Q: What does r2SCAN+rVV10 give for cesium thallium calcium bromide (Cs₂TlCaBr₆) [Fm-3m]?
A: The total magnetic moment is 0.00 μB/formula unit.

Task: estimate the r2SCAN result for MgAg₆In intermetallic [Fm-3m].
Answer: total moment μ_tot 0.00 μB per formula unit

Q: What does r2SCAN+rVV10 give for radium lead telluride (Ra₄PbTe₅) [I4/mmm]?
A: The magnetic moment is 0.00 μB/formula unit.

Q: What does vdW-DF2 give for CuC₄N₂H₄Cl₂ [C2/m] (remark: other calculations of this phase find no net moment)?
A: The net magnetic moment is 1.00 μB per formula unit.

Task: estimate the PBE result for yttrium manganese aluminum oxide (Y₂MnAlO₆) [R-3] (remark: another spin order may be lower).
Answer: net magnetic moment 4.0 μB/formula unit

Q: What does r2SCAN+U give for copper nickel tin oxide (CuNiSnO₄) [Imma]?
A: The total spin moment is 1.00 μB per formula unit.

Task: estimate the r2SCAN result for zirconium tantalum nitride (ZrTa₃N₆) [P2₁/m].
Answer: total spin moment 0.00 μB per formula unit

Q: What does r2SCAN+SOC give for Pd₅Ni intermetallic [P4/mmm]?
A: The magnetic moment is 2.53 μB per formula unit.

Task: estimate the r2SCAN+U result for strontium titanium oxide (SrTi₃O₄) [P-3m1].
Answer: total spin moment 0.00 μB per formula unit

Task: estimate the r2SCAN result for zinc titanium molybdenum nitride (Zn₂TiMoN₄) [P-3m1].
Answer: total magnetic moment per formula unit 0.00 Bohr magnetons

Q: What does r2SCAN+rVV10 give for thallium copper fluoride (Tl₂CuF₄) [P2₁/c]?
A: The magnetic moment is 1.00 μB/formula unit.

Task: estimate the r2SCAN result for YNiGa₂ intermetallic [Cmcm].
Answer: total magnetic moment per formula unit 0.00 Bohr magnetons

Q: What does r2SCAN give for K3ScV2O8 [P-3m1]?
A: The total moment μ_tot is 0.00 μB per formula unit.

Q: What does r2SCAN give for K₄OI₂ [I4/mmm]?
A: The magnetic moment per formula unit is 0.00 μB.

Q: What does PBE give for PdFe₃ intermetallic [C2/m] (remark: not the ground state)?
A: The net magnetic moment is 0.00 μB per formula unit.

Q: What does r2SCAN give for Rb₄K₄Pt intermetallic [I4/m] (remark: the magnetic order is undecided)?
A: The total spin moment is 0.00 μB/formula unit.

Task: estimate the r2SCANh result for Hg₂GeSe₄ [I-4].
Answer: magnetic moment 0.00 μB per formula unit

Task: estimate the r2SCAN result for LuZrHgGa2 [Cmmm].
Answer: magnetic moment per formula unit 0.00 μB

Task: estimate the r2SCAN result for V₇In₂₄PO₅₆ [Fmm2].
Answer: magnetic moment 0.00 μB/formula unit

Q: What does r2SCAN+rVV10 give for Na2SeO3 [P-3]?
A: The magnetic moment is 0.00 μB/formula unit.

Task: estimate the HSE06 result for silver ruthenium fluoride (Ag₃RuF₇) [Cm] (remark: other calculations of this phase find no net moment).
Answer: magnetic moment 2.00 μB/formula unit

Task: estimate the r2SCAN+U result for NaCaMn₃Si₅O₁₅H [P-1].
Answer: magnetic moment 0.00 μB per formula unit

Q: What does rev-vdW-DF2 give for silver copper bromide (AgCuBr₄) [C2/c]?
A: The total magnetic moment is 0.00 μB per formula unit.

Task: estimate the PBEsol+SOC result for AlB2-type MnB₂.
Answer: magnetic moment 0.00 μB/formula unit

Task: estimate the PBE+U result for CoMnGeO₄ [C2/m].
Answer: total magnetic moment per formula unit 0.00 μB

Q: What does r2SCAN give for Sr₂AuIn₅ intermetallic [Cmcm]?
A: The magnetic moment per formula unit is 0.00 μB.

Q: What does r2SCAN give for lutetium manganese zirconium fluoride (LuMnZrF₉) [P3m1]?
A: The magnetic moment is 5.00 μB per formula unit.

Q: What does r2SCAN give for Ca2Bi2O7 [Fd-3m] (remark: the magnetic order is undecided)?
A: The magnetic moment is 0.1 μB/formula unit.

Q: What does HSE06 give for EuZnCuGa₂ intermetallic [I2₁2₁2₁] (remark: another spin order may be lower)?
A: The total magnetic moment is 7.12 μB/formula unit.

Task: estimate the r2SCAN result for cerium thorium sulfide (Ce₅ThS₆) [C2/m].
Answer: magnetic moment per formula unit 0.00 μB

Q: What does r2SCAN give for Ca₂Pt₂Ag intermetallic [Immm]?
A: The total spin moment is 0.00 μB per formula unit.

Q: What does PBEsol give for HfTi₂Mo intermetallic [F-43m] (remark: the magnetic order is undecided)?
A: The total spin moment is 1.2 μB/formula unit.